When ordered Li3Sn0.5Ge0.5Sb3Te7 in R3 (temperature: 600, bands: hse06, carriers: electrons, doping: 19) is calculated with perturbation theory (r2SCAN), the ε_inf specified in the AMSET settings is 22.0.

We ran perturbation theory (r2SCAN) on antiperovskite BiCa3N in Pm-3m and found that its ε_inf specified in the AMSET settings is 9.7.

We ran perturbation theory (r2SCAN) on Nb8O14Ra in Pbam and found that its ε_inf specified in the AMSET settings is 10.8.

We ran perturbation theory (r2SCAN) on ordered Hg0.5Cd0.25Zn0.25S in I-42m and found that its ε_inf specified in the AMSET settings is 7.2.

When ordered Mg0.75Zn0.25S in Pmn21 (temperature: 900, bands: hse06, carriers: electrons, doping: 19) is calculated with perturbation theory (r2SCAN), the ε_inf specified in the AMSET settings is 4.1.

When AsAu3Bi3La3 in R3c (temperature: 900, bands: hse06, carriers: holes, doping: 19) is calculated with perturbation theory (r2SCAN), the ε_inf specified in the AMSET settings is 27.1.

We ran perturbation theory (r2SCAN) on ordered K2SnSbBr0.5Cl0.5 in R3m (temperature: 600, bands: hse06, carriers: electrons, doping: 19) and found that its ε_inf specified in the AMSET settings is 6.7.

We ran perturbation theory (r2SCAN) on Y3Au3Sb4 in I-43d (temperature: 600, bands: hse06, carriers: holes, doping: 19) and found that its ε_inf specified in the AMSET settings is 22.4.

We ran perturbation theory (r2SCAN) on HgIn2Te4 in P-42c (temperature: 600, bands: hse06, carriers: holes, doping: 19) and found that its ε_inf specified in the AMSET settings is 9.7.

We ran perturbation theory (r2SCAN) on PtS2 (platinum disulfide) in P-3m1 and found that its ε_inf specified in the AMSET settings is 14.9.